DFT results

Crystal & Symmetry & System & Method & r2SCAN direction-averaged lattice thermal conductivity κL at 300 K [W/m·K] & Smallest principal value of the lattice thermal conductivity tensor at 300 K from the Boltzmann transport equation with r²SCAN [W/m·K] & Ratio of κL in the most conductive direction to that in the least conductive at 300 K (Boltzmann transport, r²SCAN) & Average phonon linewidth-to-frequency ratio at 300 K from the Boltzmann transport equation with r2SCAN [%] & off-diagonal share of the lattice thermal conductivity at 300 K from r2SCAN Boltzmann transport [%] \\
\hline
rhombohedral Ba3Sc4O9 & R-3 & temperature: 300 & Boltzmann equation in r2SCAN & 2.73 & 2.59 & 1.08 & 3.90 & 24.46 \\